When Zr₃S₃Se₂Te (space group P3m1) (-2.4% (0001) biaxial strain, out-of-plane dimension fixed) is calculated with r²SCAN+D3(BJ) (remark: without LO-TO splitting), the highest Γ-point phonon frequency is 351 1/cm.